Calculated properties

## SrCu2(SeO3)2Cl2 in P21
r²SCAN results
net magnetic moment: 0.00 μB/atom

## cubic CaIrO6Rb2 in Fm-3m, No. 225
r²SCAN results
net magnetic moment: 0.09 μB/atom

## Pd12CoSn3 in P4/mmm
PBEsol results
net magnetic moment: 0.21 μB/atom

## rhombohedral MgS3Te in R3c, No. 161
r2SCAN+rVV10 results
net magnetic moment: 0.00 μB/atom

## rhombohedral Cu5W in R32, No. 155
PBEsol+SOC results
net magnetic moment: 0.05 μB/atom

## monoclinic S2SeTi2 in P2_1/m, No. 11
r2SCAN+rVV10 results
net magnetic moment: 0.00 μB/atom

## magnesiocoulsonite (MgO4V2), (001)-plane biaxial strain: +3%
PBEsol+SOC results
remark: not the ground state
net magnetic moment: 0.56 μB/atom

## orthorhombic CuKSe3U in Cmcm, No. 63
r2SCAN+rVV10 results
remark: the magnetic order is undecided
net magnetic moment: 0.33 μB/atom

## Sc4ZrCo in P4/mmm
r²SCAN results
net magnetic moment: 0.18 μB/atom

## SmPd5Au4 in P4/m
r²SCAN results
remark: 4f moments left out
net magnetic moment: 0.00 μB/atom

## triclinic As5CuSn3 in P1, No. 1
r2SCAN+rVV10 results
net magnetic moment: 0.00 μB/atom

## tetragonal FeNi4Rh4 in I4/mmm, No. 139
r²SCAN results
net magnetic moment: 1.05 μB/atom

## fluorite O2Th
r²SCAN results
net magnetic moment: 0.00 μB/atom

## MgCr2O4 in Cmcm
r2SCAN+U results
net magnetic moment: 0.00 μB/atom

## rhombohedral AlB2ErO6 in R-3, No. 148
PBEsol results
net magnetic moment: 0.30 μB/atom

## orthorhombic B3Fe5Mn in Fmmm, No. 69
r²SCAN results
net magnetic moment: 1.59 μB/atom

## TiPdAu6 in C2/m
r²SCAN results
net magnetic moment: 0.06 μB/atom

## monoclinic ordered Hf0.5Ti0.5Au in C2/m, No. 12
PBEsol+SOC results
net magnetic moment: 0.35 μB/atom

## cubic InMgRh2 in Fm-3m, No. 225
r²SCAN results
net magnetic moment: 0.00 μB/atom

## monoclinic AgN2O6 in C2/c, No. 15
r2SCAN+rVV10 results
net magnetic moment: 0.00 μB/atom

## tetragonal Al9Nb3Ti4 in P4/mmm, No. 123
r²SCAN results
net magnetic moment: 0.00 μB/atom

## monoclinic N4P2Yb in Cc, No. 9
r²SCAN results
net magnetic moment: 0.00 μB/atom

## rhombohedral Fe3GeSn in R-3m, No. 166
r²SCAN results
net magnetic moment: 1.43 μB/atom

## rhombohedral Al4As4CdS in R3m, No. 160
r²SCAN results
net magnetic moment: 0.00 μB/atom

## trigonal SeY2 in P-3m1, No. 164
r2SCAN+rVV10 results
net magnetic moment: 0.00 μB/atom

## Co2Cu4Al in C2/m, -1% biaxial strain in the (001) plane
PBEsol results
net magnetic moment: 0.22 μB/atom

## monoclinic Al4Mn3Si2 in C2, No. 5
r²SCAN results
net magnetic moment: 0.08 μB/atom

## rhombohedral B2CoGeO6 in R-3, No. 148
r2SCAN+U results
net magnetic moment: 0.30 μB/atom

## rhombohedral Co2Mn3 in R-3m, No. 166
r²SCAN results
net magnetic moment: 0.00 μB/atom

## Ca2AlAsO6 in P21/c
r²SCAN results
net magnetic moment: 0.00 μB/atom

## orthorhombic CuN3Si2 in Cmc2_1, No. 36
r2SCAN+rVV10 results
net magnetic moment: 0.00 μB/atom

## TiPtAl2 in Fm-3m
r²SCAN results
net magnetic moment: 0.56 μB/atom